According to r2SCAN meta-GGA, BaSO4 [No. 62] has a net moment of 0.00 μB/formula unit.

According to r2SCAN meta-GGA, Hg3SbS4Cl [No. 186] has a net moment of 0.00 μB/formula unit.

At the HSEsol level, AlNi2O4 [No. 141] (remark: not the ground state) shows a net moment of 0.00 μB/formula unit.

According to r2SCAN meta-GGA, NiCr2O3 [No. 164] has a net moment of 0.00 μB/formula unit.

At the r2SCAN meta-GGA level, Fe4Ni2Pt [P4/mmm] shows a net moment of 13.52 μB/formula unit.

According to HSEsol, Sn8In32PdS31 [No. 146] has a net moment of 0.00 μB/formula unit.

According to r2SCAN meta-GGA, Zn2Fe6LiGe4 [No. 191] (remark: the magnetic order is undecided) has a net moment of 0.00 μB/formula unit.

According to rMS-RPBEl, IrMnP [No. 189] (remark: another spin order may be lower) has a net moment of 3.35 μB/formula unit.

According to rVV10, Pd7NiFe [No. 42] (remark: another spin order may be lower) has a net moment of 6.28 μB/formula unit.

At the r2SCAN meta-GGA level, Sr2C3 [C2/m] shows a net moment of 0.00 μB/formula unit.

At the r2SCAN+rVV10 level, AgLiTe2 [No. 62] shows a net moment of 0.00 μB/formula unit.

At the r2SCAN meta-GGA level, Fe2SiO5 [I41/amd] shows a net moment of 0.00 μB/formula unit.